Calculations on Ga1 In3 N3 Sb1 (space group R3m) with r2SCAN+SOC yield a ΔHf of 0.02 eV/atom. With r2SCAN+rVV10 with HSE06 band edges, we obtain for a TaSe3(001)/SrCaSn(100) Schottky contact (remark: this method failed a lab check: a barrier's change between two metals on one substrate) an n-type Schottky barrier of 0.486 eV and a p-type Schottky barrier of 0.133 eV. With r2SCAN+rVV10 and r2SCAN, we obtain for As3 Mg2 Sr2 (space group C2/m) an αe of 0.985, an electron polaron binding energy of 25 meV, a polaron-renormalized electron effective mass of 0.67 m_e, a hole–LO-phonon Fröhlich coupling αh of 1.07, an Eb (hole polaron) of 27 meV and a polaron effective mass mp* (holes) of 0.70 m_e. Calculations on Ga1 In1 Mg1 Te4 (space group I-4) with r2SCAN+rVV10 yield a density of 5.12 g/cm3, an energy above the convex hull of competing phases of -1 meV/atom and an E_coh per atom of 3.09 eV/atom. Calculations on the interface of CdMgTe (Cd content 62.5%) with CdTe on a (110) CdTe substrate with HSE06 with spin–orbit coupling yield a conduction band offset ΔEc (positive if lower in Cd0.625Mg0.375Te) of -0.319 eV, a valence band offset ΔEv (positive if lower in CdTe) of -0.236 eV, a computed band gap Eg of Cd0.625Mg0.375Te of 1.821 eV and a computed band gap Eg of CdTe of 1.266 eV. With DFT-r2SCAN, we obtain for Sr2IrGa7 (space group P-4m2) an unscreened Drude ħω_p of 4.72 eV, a smallest eigenvalue of the unscreened plasma frequency tensor of 3.44 eV, a position of the lowest plasmon resonance of 13.31 eV, a total solar absorptance of an opaque surface of 40 %, a visible light transmission (VLT) through a 10 nm film of 18 % and a bandwidth of hyperbolic dispersion of 0.00 eV. With DFT-r2SCAN, we obtain for a dilute Nb solute on Ta's site in Ta4N5 (space group I4/m) (remark: with a chemical potential of -1.7 eV for the replaced atom) an E_sol relative to the pure solute element of -1.72 eV. With DFT-r2SCAN, we obtain for the Ca1 Pt4 Si4 Y1(101) surface (space group P4mm) (Ca (out of CaY) termination above PtSi and, on the other side, Y (out of CaY) termination above PtSi) an averaged surface energy E_surf of 1.33 J m-2 and an azimuthally averaged mean surface stress (tensile > 0) of 1.2 N/m. Calculations on the Al1 Cu1 La1 Ni1(10-14) surface (space group R3m) (Cu termination above LaAl) with DFT-r2SCAN yield a workfunction of 3.28 eV. Calculations on Ga6 Mg1 Zn5 (space group P2/m) with DFT-r2SCAN yield a N_3d(EF) of Zn in states/(eV·Zn atom) of 0.012, a N_4s(EF) of Ga in states/(eV·Ga atom) of 0.11 and a N_4p(EF) of Ga in states/(eV·Ga atom) of 0.33. With DFT-r2SCAN, we obtain for CaNi2Al10 (space group Cmcm) an interband contribution to ε2 at 3 eV of 18 and an interband contribution to ε2 at 5 eV of 5.8. Calculations on Co2 Sn1 Zr2 (space group Cmmm) with r2SCAN with spin–orbit coupling yield an orbital magnetic moment of cobalt with spins along [1 0.09 0] of 0.059 μB and a Co orbital moment for magnetization along the c axis of 0.047 μB. With DFT-r2SCAN, we obtain for Ga1 O6 Rh3 (space group P2/m) a G-modulus of 83.4 GPa, a tensile modulus of 223 GPa, a transverse contraction ratio of 0.34, a density of 7.30 g/cm3, a modulus of hydrostatic compression of 225 GPa and a Ranganathan–Ostoja-Starzewski anisotropy index of 1.1. Calculations on a random alloy of Ta1.875Ru1.125N5 (space group Cmcm) with DFT-r2SCAN (remark: One of its two starts of the spins gave no result, and may have been far lower, so its energies are only upper limits) yield a cell volume per atom of 12.5 Å^3/atom. Calculations on W on Ti's site in tetragonal BaTiO3 (space group P4mm) with r2SCAN with HSE06 band edges (remark: further charges may be stable; By its imaginary polar vibration the perfect crystal would distort at 0 K, and these numbers are for the undistorted form) yield a trap level Et − Ev (2+/+) of 3.08 eV. Calculations on CaPtF6(01-12) covered by MgAl2O4(111) with r2SCAN+rVV10 yield an ideal work of separation (W_sep) of 1.45 J m-2, a shortest nearest-neighbor distance across the interface of 1.76 angstrom and a dipole-induced potential shift at the interface of -2.29 eV. Calculations on S2 Sn1 (space group P4_2/nmc) with HSE06+D3 yield a computed E_gap of 2.09 eV. In the lab, S2 Sn1 (P-3m1) shows a band gap of 2.1 eV (n-type). With DFT-r2SCAN, we obtain for perovskite CuSeO3 (space group Pnma) an incompressibility of 56 GPa. With r2SCANh, we obtain for Au1 S2 Sc1 (space group R3m) (remark: doubtful: it includes the strain energy of another functional's geometry) a relative total energy (R-3m phase taken as zero) of 145.7 meV/atom. Calculations on eta-Ti3NiAl2O with DFT-r2SCAN yield a lightness (L*) of 75, a CIELAB a* (+ red, − green) of 3, a CIELAB b* of 5 and a metric chroma C*ab of 6. With r2SCAN with HSE06 band edges, we obtain for α-Ga2O3(11-20) contacted by Os (remark: this method failed its lab check) an n-type Schottky barrier of 1.30 eV and a p-type Schottky barrier of 3.33 eV. Calculations on C7H11ClN2OS (space group C2) with r2SCAN+rVV10 yield an EFG tensor eigenvalue Vzz for O of -16.5 ×10²¹ V/m², an oxygen electric field gradient (EFG) asymmetry parameter of 0.96, an abs(CQ) for O of 10.2 MHz, a highest pure quadrupole resonance frequency of oxygen of 2.72 MHz, an EFG tensor eigenvalue Vzz for S of -23.6 ×10²¹ V/m² and a sulfur electric field gradient (EFG) asymmetry parameter of 0.83. With DFT-r2SCAN, we obtain for VCo3Pt12 (space group P4/mmm) an average Bader charge of V of 1.43 e, an average Bader charge of Co of 0.78 e and an average Bader charge of Pt of -0.31 e. Calculations on the point defect Li_i in moissanite-6H (SiC) (growth conditions most conducive to defect formation) with r2SCAN with HSE06 band edges yield a defect formation energy of the +1 charge state for EF at the valence band edge of -0.17 eV and a defect formation energy of the 0 charge state for EF at the valence band edge of 2.67 eV.